Simulation summary

Compound & Space group & System & Functional & Remark & Surface semilocal electron affinity [eV] & Surface semilocal ionisation energy [eV] \\
\hline
stibioclaudetite (SbAsO3) & P21/c & (010) surface & r2SCAN+rVV10 & - & 2.09 & 5.85 \\
orthorhombic AlY3O6 & No. 36 & (110) surface & r2SCAN+rVV10 & - & 0.43 & 5.48 \\
monoclinic InMgAgSe3 & No. 8 & (010) surface & r²SCAN & - & 4.79 & 5.46 \\
orthorhombic Cu2SrGeSe4 & No. 40 & (010) surface & r2SCAN+rVV10 & from the mean of two faces 1.4 eV apart; about 0.5 eV more on a face of like energy & 3.50 & 4.41 \\
tetragonal Ga2Sr3O6 & No. 139 & (001) surface & r2SCAN+rVV10 & - & 2.52 & 4.31 \\
BaPo & Fm-3m & (100) surface & r2SCAN+rVV10 & - & 2.77 & 4.41 \\
monoclinic TiMgLa2O6 & No. 14 & (010) surface & r²SCAN & - & 2.73 & 6.47 \\